DFT results

We ran r²SCAN on La6Li5O6I13 [No. 8] and found that its magnetic moment is 0.00 μB per formula unit.

When gamma′-AlNi3 [No. 221] is calculated with GGA-PBEsol, the magnetic moment is 0.70 μB/formula unit.

We ran r²SCAN on TaTi2GeC2 [No. 194] and found that its total magnetic moment is 0.00 μB/formula unit.

We ran r²SCAN on V3TaHf2C4 [No. 164] (remark: another spin order may be lower) and found that its magnetic moment is 2.68 μB/formula unit.

We ran HSE on Os2Sc2O7 [No. 227] (remark: another spin order may be lower) and found that its magnetic moment per formula unit is 4.00 μB.

We ran r2SCAN+U on Ag2Mn3Cl8 [R-3m] and found that its total spin moment is 0.00 μB/formula unit.

When Sr3Y8CrF32 [Pm] is calculated with r2SCAN0 (remark: the magnetic order is undecided), the net magnetic moment is 4.00 μB per formula unit.

When Mo7Cr8SbF48 [No. 148] is calculated with r2SCAN+U, the total magnetic moment per formula unit is 3.00 μB.

We ran HSE on Y2O2Se [No. 164] and found that its magnetic moment per formula unit is 0.00 μB.

When cubic TiRb2F6 [No. 225] is calculated with r2SCAN+rVV10, the net magnetic moment is 0.00 μB per formula unit.

When Cs3SeI [No. 62] is calculated with r2SCAN+rVV10, the magnetic moment is 0.00 μB/formula unit.

We ran r2SCANh on CaCd3O4 [Cmmm] and found that its magnetic moment per formula unit is 0.00 μB.